First-principles data

MgCdCo2Ni2In2 [P-4m2] (1 + 1 superlattice) was studied in PBEsol+DMFT, where its electronic specific-heat coefficient γ equals 27.208 mJ/(mol K²). hexagonal V4GaC3 [No. 194] was studied in r²SCAN, where its ΔE_hull equals 0.0 meV per atom, its cohesive energy equals 6.15 eV per atom, its N(E_F) equals 0.36 per eV per atom, its unrenormalized Sommerfeld coefficient γ_0 equals 6.80 mJ/(mol K²) and its ρ equals 6.22 g/cm^3. Within PBEsol+DMFT, monoclinic Co2Ni2Cu3 [No. 12] is found to have an electronic specific-heat coefficient γ of 99.82 mJ/(mol K²). MnNi3Ga2 [P-3m1] was studied in r²SCAN, where its ΔE_hull equals 21 meV per atom, its cohesive energy equals 4.18 eV per atom, its N(E_F) equals 0.59 per eV per atom, its unrenormalized Sommerfeld coefficient γ_0 equals 8.34 mJ/(mol K²) and its ρ equals 8.55 g/cm^3. Within r²SCAN, hexagonal Sc3AuAl3Si2 [No. 189] is found to have a ΔE_hull of 0.0 meV per atom, a cohesive energy of 4.67 eV per atom, a N(E_F) of 0.55 per eV per atom, an unrenormalized Sommerfeld coefficient γ_0 of 11.70 mJ/(mol K²), a ρ of 4.97 g/cm^3 and a formation enthalpy with spin-orbit coupling of -0.730 eV per atom. rhombohedral SbSiTe3 [No. 148] was studied in first-order quasi-harmonic phonons in HSE06+D3 (with r²SCAN's k-mesh correction) (remark: relaxed again to a c axis 9% shorter than its try's), where its HSE06 direction-averaged linear CTE at 300 K equals 10.6 ×10⁻⁶ K⁻¹, its HSE06 Grüneisen parameter γ at 300 K equals 0.74, its C_p(300 K) from HSE06 equals 118.0 J/(mol K) and its HSE06 thermal pressure coefficient at 300 K equals 0.97 MPa/K. rhombohedral Y3MgAu4 [No. 166] was studied in r²SCAN, where its ΔE_hull equals 27 meV per atom, its cohesive energy equals 4.33 eV per atom, its N(E_F) equals 0.45 per eV per atom, its unrenormalized Sommerfeld coefficient γ_0 equals 8.40 mJ/(mol K²), its ρ equals 10.21 g/cm^3 and its formation enthalpy with spin-orbit coupling equals -0.882 eV per atom. Within r²SCAN, tetragonal NiRhCu2 [No. 99] is found to have a ΔE_hull of 40 meV per atom, a cohesive energy of 4.43 eV per atom, a N(E_F) of 0.59 per eV per atom, an unrenormalized Sommerfeld coefficient γ_0 of 5.52 mJ/(mol K²) and a ρ of 10.04 g/cm^3. orthorhombic Ga2B3P5 [No. 44] was studied in PET-OMAD-S (machine-learned potential), where its lowest Γ-point phonon frequency excluding acoustic modes (imaginary reported as negative) equals 88.62 1/cm, its orientation-averaged linear thermal expansion coefficient α_L(300 K) equals 3.450 ×10⁻⁶ K⁻¹, its Grüneisen γ(300 K) equals 0.596, its C_P(T = 300 K) equals 182.1 J/(mol K) and its 298.15 K entropy equals 172.1 J/(mol K). orthorhombic Co2Cu5Al [No. 25] was studied in PBEsol+DMFT, where its electronic specific-heat coefficient γ equals 52.920 mJ/(mol K²). cubic Li3Pt4Ge [No. 229] was studied in r²SCAN, harmonic, where its r2SCAN first phonon gap ω_top/ω_bottom (no gap = 1) equals 1.28, its zero-point energy (ZPE) calculated with r2SCAN equals 44.2 meV per atom and its vib. entropy (298 K, r2SCAN) equals 240.0 J/(mol K). Within PBEsol+DMFT, cubic VNi5 [No. 216] is found to have an electronic specific-heat coefficient γ of 18.306 mJ/(mol K²).